First-principles data

DFT-r2SCAN gives URuAl (P-62m) a states at Fermi level with spin-orbit coupling of 1.02 per eV per atom.

r2SCAN+rVV10 gives amorphous germanium-antimony-selenium-sulfur (29 at.% Ge, 12 at.% Sb, 37 at.% Se and 22 at.% S) (remark: a learned potential made the glass) a density of 4.26 g/cm³.

DFT-r2SCAN gives YCu3S3 (R-3) a calculated band gap of 1.51 eV. Measurements on YCu3S3 (trigonal, P-3) find a band gap of 1.78 eV (conductivity).

r2SCAN + spin-orbit coupling predicts that cesium bismuthide (Fm-3m, cubic) (remark: The undoped crystal's own electrons and holes change the coefficient by 10 μV/K or more up to 10¹⁸ per cm³ at 600 K and up to 10¹⁹ at 900 K, and the second set's often at heavier doping and lower temperature too. Those values, of which some even have their sign reversed, hang on the gap, and on giving electrons and holes the same relaxation time. r2SCAN usually makes a gap too narrow. HSE06 gives these bands a gap of 0.54 eV) has a undoped conductivity over relaxation time (600 K) of 0.016 ×10¹⁸ per Ω m s and a undoped conductivity over relaxation time (900 K) of 0.20 ×10¹⁸ per Ω m s.

DFT-r2SCAN gives Si3As4 (P-43m, cubic) (absolute temperature 600 K) a frequency below which heat is carried (50%) of 69 cm-1 and a frequency below which heat is carried (90%) of 143 cm-1.

DFT-r2SCAN predicts that PbPuB2O6 (R-3, rhombohedral) has a volume of 13.4 Å³ per atom.

DFT-r2SCAN predicts that Ca2LaNbO6 (calcium lanthanum niobium oxide) (R3, rhombohedral) has an isochoric specific heat at 298 K of 0.494 J/(g K).

WC predicts that the (10-10) surface of PdNiCu2 (R-3m) (4.5 Å film) has a density of states within about 0.2 eV of the Fermi level of 0.984 states/eV per atom, a spin polarisation near the Fermi level of -51.60 % and a largest spin moment on one atom of 0.668 μB.

r2SCAN+rVV10 with HSE06 band edges predicts that N on Se's site in RbAuSe (Cmcm) has a zero phonon line (hole capture at charge -1) of 1.69 eV, a relaxation energy (hole capture at charge -1) of 0.30 eV, a mean phonon energy (hole capture at charge -1) of 17 meV, a lower bound on the Huang Rhys factor (hole capture at charge -1) of 17.0, a classical barrier to nonradiative capture (hole capture at charge -1) of 1.64 eV and an emission peak if radiative (hole capture at charge -1) of 1.40 eV.

DFT-HSE06 gives C14H14N8NiO2 (P21/c) a calculated least direct gap of 2.89 eV.

AM05 gives Cs3SO4H (P-43m, cubic) a lowest optical phonon at the zone centre (negative if imaginary) of 24.76 cm⁻¹.

DFT-r2SCAN predicts that Ca3Ni4Sn4 intermetallic (I-43m, cubic) has an absorption of a small sphere in water (400 to 700 nm) of 17 μm²/μm³ and an absorption of a small sphere in water (700 to 1350 nm) of 5.3 μm²/μm³.